C16H6O8Pb2 in C2/m, Cl at the O position, 8j site at (0.2, 0.19, 0.79), in equilibrium with the host's decomposition products / r2SCAN+rVV10 with HSE06 band edges / formation energy with Fermi level in mid gap 2.51 eV
h-boron nitride, interstitial N, in the growth limit that most favours this defect / r2SCAN+rVV10 with HSE06 band edges / formation energy with Fermi level in mid gap 5.47 eV
bismuth indium oxide (Bi3InO6) in R-3, interstitial In, in the growth limit that most favours this defect / r2SCAN with HSE06 band edges (remark: further charges may be stable) / formation energy with Fermi level in mid gap 2.41 eV
Al2TeSe2 in I4_1md, Si at the Al position, in the growth limit that most favours this defect / r2SCAN+rVV10 with HSE06 band edges (remark: further charges may be stable) / formation energy with Fermi level in mid gap 1.15 eV
antiperovskite Sr3SnO in Pm-3m, O on Sn's site, in the growth that favours it most / r2SCAN+rVV10 with HSE06 band edges (remark: further charges may be stable) / formation energy with Fermi level in mid gap 3.03 eV
BaLaAuTeSe2 in Cmcm, K at the Ba position, in the growth limit that most favours this defect / r2SCAN+rVV10 with HSE06 band edges / formation energy with Fermi level in mid gap -0.18 eV
Bi2Si3O9 in P6_3/m, As at the Si position, in the growth limit that most favours this defect / r2SCAN with HSE06 band edges / formation energy with Fermi level in mid gap 0.88 eV
Ga5As3Se3 in Pmm2, Cr at the Ga position, Wyckoff site 2g, x = 0, y = 0.34, z = 0.01, growth conditions minimizing the defect's E_form / r2SCAN+rVV10 with HSE06 band edges / formation energy with Fermi level in mid gap 1.28 eV